{"compound": "francium lutetium silver iodide Fr2LuAgI6", "space_group": "Fm-3m", "method": "r2SCAN+SOC", "cell volume V [Å³]": 1742, "number of formula units Z": 4}
{"compound": "body-centered cubic Ag", "method": "DFT (PBEsol)", "unit cell volume (2 atoms) [Å³]": 33.53}
{"compound": "Li4BaN2", "space_group": "I41/amd", "method": "DFT (PBEsol)", "unit cell volume (28 atoms) [Å³]": 408.9}
{"compound": "barium manganese uranium oxide Ba2MnUO6", "space_group": "Fm-3m", "method": "r2SCAN meta-GGA", "conventional cell volume (Z = 4) [Å³]": 604.8}
{"compound": "intermetallic ZrLiPb2", "space_group": "P4/nmm", "method": "PET-MAD-S 1.6 (machine-learned potential)", "unit cell volume (8 atoms) [Å³]": 181.2}
{"compound": "intermetallic FeNi6", "space_group": "R-3", "method": "DFT (PBEsol)", "unit-cell volume (hexagonal axes, Z = 3) [Å³]": 220.4}
{"compound": "magnesium antimonide Mg5Sb", "space_group": "Cmmm", "method": "DFT (PBEsol)", "cell volume (12 atoms) [Å³]": 269.5}
{"compound": "vysotskite (PdS)", "space_group": "P42/m", "method": "r2SCAN meta-GGA", "volume of the conventional unit cell [Å³]": 278.0, "number of atoms in the cell": 16}
{"compound": "gallium aluminum antimonide Ga3AlSb4", "space_group": "P-4m2", "method": "optB88-vdW", "unit-cell volume [Å³]": 239.6, "number of formula units Z": 1}
{"compound": "rhombohedral Bi2Te3", "method": "SCAN+rVV10", "cell volume V (hexagonal axes) [Å³]": 513.5, "number of atoms in the cell": 15, "volume per atom [Å³]": 34.24}
{"compound": "lithium thallium sulfide LiTlS2", "space_group": "Pna21", "method": "r2SCAN meta-GGA", "volume of the conventional unit cell (Z = 4) [Å³]": 381.3}
{"compound": "intermetallic Zr6RuRh5", "space_group": "Cmmm", "method": "r2SCAN meta-GGA", "unit cell volume [Å³]": 422.4, "number of formula units Z": 2}